* NbNiB3 (Cmcm): r2SCAN nearest neighbours (B–B) 1.77 Å, nearest neighbours (Ni–B) 2.05 Å, nearest neighbours (Nb–B) 2.40 Å